DFT results

Y2CF2 (space group P-3m1)
functional: r2SCAN+D4
unit cell volume (Z = 1): 73.05 Å³
volume per atom: 14.61 Å³

TeCl2 (space group P42/mnm)
functional: r2SCAN+D3(BJ)
remark: doubtful
unit cell volume (6 atoms): 234.0 Å³

SiO2 (space group Ibam)
functional: rigid-ion Morse (force field)
unit cell volume (36 atoms): 434.7 Å³

Zn2SeS (space group P3m1)
functional: PBEsol
unit cell volume: 166.1 Å³
number of formula units Z: 2
volume per atom: 20.76 Å³